First-principles data

* In₄HgTe₃ in No. 13: r2SCAN+rVV10 cell volume 467.8 Å³, number of formula units Z 2
* Pd₃CoSi₈ in No. 65: SOGGA cell volume (24 atoms) 352.6 Å³, volume per atom 14.69 Å³
* AlIr in No. 198: PBEsol cell volume (8 atoms) 111.4 Å³
* AlZnNi₄Zr₂ in No. 164: HSEsol cell volume (Z = 1) 112.0 Å³, volume per atom 14.00 Å³
* HfCaO₂F₂ in No. 160: LDA cell volume (hexagonal axes, 18 atoms) 209.0 Å³, volume per atom 11.61 Å³
* HfZr3Mo2Ge4 in Amm2: PBEsol cell volume 346.9 Å³, number of atoms in the cell 20, volume per atom 17.34 Å³
* Fe3Co4Al in P4/mmm: r2SCAN cell volume (8 atoms) 91.52 Å³
* ruthenium monosilicide in No. 14: r2SCAN cell volume (Z = 4) 103.7 Å³
* padmaite (PdBiSe): r2SCAN cell volume 274.2 Å³, number of formula units Z 4
* full-Heusler Rh₂MnSi: OFR2 cell volume (Z = 4) 207.9 Å³, volume per atom 12.99 Å³
* CuHfGe₂ in No. 129: r2SCAN cell volume 128.7 Å³, number of atoms in the cell 8, volume per atom 16.09 Å³
* AlInZn₄O₇ in No. 194: r2SCAN cell volume (Z = 2) 300.3 Å³
* Al₂MnRu in No. 123: SevenNet-0 (machine-learned potential) cell volume (Z = 1) 53.71 Å³, volume per atom 13.43 Å³
* Mg3Sc2Ru in P4/mmm: HSE06 cell volume (Z = 1) 127.3 Å³, volume per atom 21.21 Å³
* huntite-type gadolinium iron borate: BEEF-vdW cell volume (hexagonal axes) 625.8 Å³, number of formula units Z 3, volume per atom 10.43 Å³
* ZrV₄S₅Se₅ in No. 156: rVV10 cell volume 306.6 Å³, number of formula units Z 1